First-principles data

Ga3Al2P4As in R3m
functional: MS1
cell volume V (hexagonal axes): 629.7 Å³
number of atoms in the cell: 30
volume per atom: 20.99 Å³

ordered Si0.5Ge0.5 in Cm, #8
functional: revTPSS
cell volume V (16 atoms): 344.5 Å³

PbGaAlSe4 in P4/nbm, #125
functional: MS0
cell volume V (14 atoms): 376.1 Å³

VSe4I in C2/c, #15
functional: r²SCAN+rVV10
cell volume V: 661.4 Å³
number of formula units Z: 4
volume per atom: 27.56 Å³

Pb4Sn2S3Se3 in Cm
functional: PET-OMAD-S (machine-learned potential)
cell volume V: 633.8 Å³
number of formula units Z: 2
volume per atom: 26.41 Å³

CuP2O6 in P2/c, #13
functional: r²SCAN+U+rVV10
cell volume V: 427.7 Å³
number of formula units Z: 4

Y2MoO6 in Ccce, #68
functional: HSE06
cell volume V: 463.3 Å³
number of formula units Z: 4

Cd4CBr4 in I4/mmm, #139
functional: PBE
cell volume V (18 atoms): 404.8 Å³

Ga3Al2P3As2 in R3m, #160
functional: PBEsol
cell volume V (hexagonal axes): 636.8 Å³
number of atoms in the cell: 30

hcp Y
functional: r2SCAN
cell volume V (2 atoms): 66.99 Å³

LuAlO3 in R3c, #161
functional: r²SCAN+D3(BJ)-ATM
cell volume V (hexagonal axes, Z = 6): 297.8 Å³
volume per atom: 9.925 Å³

Mn3Cu3GeAs2 in P-62m, #189
functional: PBE
cell volume V (Z = 1): 130.8 Å³